Calculated properties

GeSiS3 [P21/c], at 300 K | r²SCAN+rVV10 | κ_lat 1.8 W/mK | lattice thermal conductivity κ_pure of isotopically pure material 1.9 W/mK | lattice thermal conductivity at a grain size of 100 nm 1.3 W/mK | phonon thermal diffusivity Dph 1.2 mm²/s | isochoric heat capacity Cv 1.53 MJ/(m³ K) | Cv-weighted anharmonic phonon linewidth as % of frequency 2.2
Cr₂Se₃S [P3m1], T/K = 600 | r²SCAN+rVV10 | κ_lat 13 W/mK | lattice thermal conductivity κ_pure of isotopically pure material 13 W/mK | lattice thermal conductivity at a grain size of 100 nm 8.2 W/mK | phonon thermal diffusivity Dph 6.3 mm²/s | isochoric heat capacity Cv 2.08 MJ/(m³ K) | Cv-weighted anharmonic phonon linewidth as % of frequency 1.4
AgCuCdGeSe₄ [I4̄], T/K = 300 | r²SCAN+rVV10 | a-axis phonon thermal conductivity κph 1.1 W/mK | κL,b 1.1 W/mK | lattice thermal conductivity along the c axis 0.92 W/mK
Ca₃Lu₄O₉ [R3], T/K = 300 | r2SCAN meta-GGA | a-axis phonon thermal conductivity κph 3.2 W/mK | κL,b 3.2 W/mK | lattice thermal conductivity along the c axis 3.9 W/mK
NiMnS₄ [C2/m], T/K = 300 | r²SCAN+rVV10 (remark: metallic, and in good metals electrons carry most of the heat; the lattice part leaves out scattering by electrons, so may be too high) | a-axis phonon thermal conductivity κph 12 W/mK | κL,b 61 W/mK | lattice thermal conductivity along the c axis 46 W/mK
SrScSi₄N₇ [P6₃mc], T/K = 600 | r2SCAN meta-GGA | κ_lat 6.0 W/mK | lattice thermal conductivity κ_pure of isotopically pure material 6.0 W/mK | lattice thermal conductivity at a grain size of 100 nm 4.4 W/mK | phonon thermal diffusivity Dph 1.9 mm²/s | isochoric heat capacity Cv 3.19 MJ/(m³ K) | Cv-weighted anharmonic phonon linewidth as % of frequency 1.6
CsHf2(PO4)3 [R-3c], at 300 K | r2SCAN meta-GGA | κ_lat 2.1 W/mK | lattice thermal conductivity κ_pure of isotopically pure material 2.1 W/mK | lattice thermal conductivity at a grain size of 100 nm 1.6 W/mK | phonon thermal diffusivity Dph 1.1 mm²/s | isochoric heat capacity Cv 1.89 MJ/(m³ K) | Cv-weighted anharmonic phonon linewidth as % of frequency 2.3
HfNF [P21/c], at 300 K | r2SCAN meta-GGA | κ_lat 6.1 W/mK | lattice thermal conductivity κ_pure of isotopically pure material 6.1 W/mK | lattice thermal conductivity at a grain size of 100 nm 5.0 W/mK | phonon thermal diffusivity Dph 2.3 mm²/s | isochoric heat capacity Cv 2.61 MJ/(m³ K) | Cv-weighted anharmonic phonon linewidth as % of frequency 2.5
La6IrO12 [R-3], at 300 K | r2SCAN meta-GGA | a-axis phonon thermal conductivity κph 3.7 W/mK | κL,b 3.7 W/mK | lattice thermal conductivity along the c axis 4.7 W/mK
Zr3Ni4Bi2Sb2 [I-42m], at 600 K | r2SCAN meta-GGA | a-axis phonon thermal conductivity κph 3.2 W/mK | κL,b 3.2 W/mK | lattice thermal conductivity along the c axis 2.9 W/mK
ScAgPo₂ [P3̄m1], T/K = 300 | r²SCAN+rVV10 | a-axis phonon thermal conductivity κph 1.0 W/mK | κL,b 1.0 W/mK | lattice thermal conductivity along the c axis 1.0 W/mK
MgP2 [Pna21], at 600 K | r2SCAN meta-GGA | a-axis phonon thermal conductivity κph 4.8 W/mK | κL,b 5.3 W/mK | lattice thermal conductivity along the c axis 6.7 W/mK
Ho₂O₂(CN₂) [P3̄m1], T/K = 300 | r2SCAN meta-GGA | κ_lat 9.3 W/mK | lattice thermal conductivity κ_pure of isotopically pure material 9.3 W/mK | lattice thermal conductivity at a grain size of 100 nm 6.5 W/mK | phonon thermal diffusivity Dph 4.2 mm²/s | isochoric heat capacity Cv 2.20 MJ/(m³ K) | Cv-weighted anharmonic phonon linewidth as % of frequency 1.8
CaMg₂MnSe₄ [I4/mmm], T/K = 300 | r2SCAN meta-GGA | κ_lat 2.6 W/mK | lattice thermal conductivity κ_pure of isotopically pure material 2.7 W/mK | lattice thermal conductivity at a grain size of 100 nm 1.8 W/mK | phonon thermal diffusivity Dph 1.5 mm²/s | isochoric heat capacity Cv 1.80 MJ/(m³ K) | Cv-weighted anharmonic phonon linewidth as % of frequency 6.4
Ba₃In₂P₄ [C2/c], T/K = 300 | r²SCAN+rVV10 | a-axis phonon thermal conductivity κph 1.7 W/mK | κL,b 1.6 W/mK | lattice thermal conductivity along the c axis 1.4 W/mK
Pm2O3 [P-3m1], at 300 K | r2SCAN meta-GGA | κ_lat 5.7 W/mK | lattice thermal conductivity κ_pure of isotopically pure material 5.7 W/mK | lattice thermal conductivity at a grain size of 100 nm 4.2 W/mK | phonon thermal diffusivity Dph 2.5 mm²/s | isochoric heat capacity Cv 2.29 MJ/(m³ K) | Cv-weighted anharmonic phonon linewidth as % of frequency 2.9